First-principles data

compound & space group & functional & local magnetic moment on Am [μ_B] & local magnetic moment on Ta [μ_B] \\
\hline
AmTaN3 & Pnma & r2SCAN & 5.13 & 0.04 \\